Simulation summary

compound  symmetry  theory  remark  result
PdSn3P4  Pmm2  PBEsol  -  cell volume (8 atoms) 193.2 Å³; volume per atom 24.15 Å³
As2Te2S  R3m  LDA  -  conventional cell volume (hexagonal axes, 15 atoms) 357.4 Å³; volume per atom 23.83 Å³
In3Ga3PSb5  Pmm2  PBEsol  -  unit cell volume 284.6 Å³; number of atoms in the cell 12
Nb3TaO8  Pmmm  r2SCAN  -  unit cell volume (12 atoms) 141.4 Å³; volume per atom 11.78 Å³
LiTa12O12  Pmm2  r2SCAN  -  unit cell volume (Z = 1) 301.2 Å³
Sr3SnS  Pm-3m  HSE06  -  unit cell volume 179.2 Å³; number of atoms in the cell 5
NaYO2  R-3m  LAK  -  unit cell volume (hexagonal axes, 12 atoms) 167.4 Å³
Mn2FeSi  F-43m  r2SCAN  not the ground state; doubtful: the run may have ended in a false, metastable or unconverged electronic or spin state  unit cell volume 191.7 Å³; number of atoms in the cell 16; volume per atom 11.98 Å³
CdSn4Se5  I4/m  PET-MAD-S 1.6 (machine-learned potential)  -  unit cell volume 532.2 Å³; number of formula units Z 2; volume per atom 26.61 Å³
Li2FeO3  Fdd2  r2SCAN  -  unit cell volume (96 atoms) 801.6 Å³
SmTaO4  Cmc21  r2SCAN+rVV10  -  cell volume 312.7 Å³; number of formula units Z 4; volume per atom 13.03 Å³
GdOs2  P63/mmc  r2SCAN  -  unit cell volume 217.0 Å³; number of atoms in the cell 12
Ga4SnSb2Se  I-4  r2SCAN+rVV10  -  unit cell volume (Z = 2) 440.5 Å³
LiTa6C6F2  P-4m2  r2SCAN  -  cell volume V (30 atoms) 340.2 Å³
Li2Ni2IrSi  P-3m1  PBE  -  cell volume 67.20 Å³; number of atoms in the cell 6
La3BeScS7  P63  r2SCAN  -  volume of the unit cell (Z = 2) 555.1 Å³
Sc8O11  P-1  r2SCAN  -  unit cell volume (76 atoms) 953.0 Å³
Cr2GeC  Cmcm  r2SCAN  -  unit cell volume (16 atoms) 192.6 Å³
LaNiZn11  C2/m  r2SCAN  -  unit cell volume 398.3 Å³; number of formula units Z 2
MoP8  C2/m  r2SCAN  -  unit cell volume (Z = 2) 325.6 Å³
Ba2LaAg5O6  C2/m  PBEsol  -  volume of the conventional unit cell 466.4 Å³; number of formula units Z 2
NaHClBr  Cm  PET-OMAD-S (machine-learned potential)  -  unit cell volume 205.6 Å³; number of atoms in the cell 8; volume per atom 25.70 Å³
La4YLiS8  I-4  r2SCAN  -  volume of the conventional unit cell (Z = 2) 647.0 Å³; volume per atom 23.11 Å³
BaTiSe3  Cmc21  r2SCAN+rVV10  -  conventional cell volume 516.2 Å³; number of atoms in the cell 20